Q: What does r2SCAN+rVV10 and r2SCAN give for MoCu2S4 (P-42m)?
A: The elastic constant (C11) is 123 GPa, the elastic constant (C12) is 14.0 GPa, the elastic constant (C13) is 8.7 GPa, the elastic constant (C33) is 28.2 GPa, the elastic constant (C44) is 9.4 GPa and the elastic constant (C66) is 21.2 GPa.

Task: estimate the r²SCAN result for Ti5As3 (Pnma).
Answer: elastic constant (C44) 51.4 GPa, elastic constant (C55) 62.2 GPa and elastic constant (C66) 78.7 GPa